Simulation summary

Mg2Zn5STe6 (R3m, No. 160), neutral V_Te (site 6 of 6), 42-atom supercell, elemental reference states by r2SCAN (remark: doubtful: the cells may differ in a second way, such as a distortion that only some of them made, so their differences needn't come from the stated change) => formation energy E_f 3.36 eV
zirconium-copper-aluminum-nickel metallic glass (47 at.% Zr, 31 at.% Cu, 13 at.% Al and 9 at.% Ni) by r2SCAN (remark: a learned potential made the glass) => Kubo–Greenwood electrical resistivity at 300 K 172 uOhm cm
AcPtGeO6 (P312, No. 149) by r2SCAN => m(Pt) 0.31 Bohr magnetons
ZrTaO4 (P21/c) by r2SCAN => total spin moment M_spin with spin–orbit coupling (SOC) 0.24 μB per formula unit